Calculated properties

Within r2SCAN, Sr2ZnMoO6 [Fm-3m] is found to have a highest NQR line (O) of 0.352 MHz.

Within r2SCAN, Li4Be3(AsO4)3Cl [P-43n] is found to have a highest NQR line (O) of 2.35 MHz and a field gradient Vzz (Cl) of 0.00 ×10²¹ V/m².

Within r2SCAN+rVV10, cubic Cs2NaPCl6 [Fm-3m] is found to have a highest NQR line (Cl) of 15.0 MHz.

Within r2SCAN, rhombohedral Sc8CTe3S3 [R-3m] is found to have a highest NQR line (S) of 1.29 MHz.

double perovskite K2NaAlH6 was studied in r2SCAN, where its highest NQR line (H) equals 0.034 MHz.

Within r2SCAN+U, spinel cobalt rhodite is found to have a highest NQR line (O) of 0.018 MHz.

double perovskite Cs2LiGdCl6 was studied in r2SCAN+rVV10, where its highest NQR line (Cl) equals 3.71 MHz.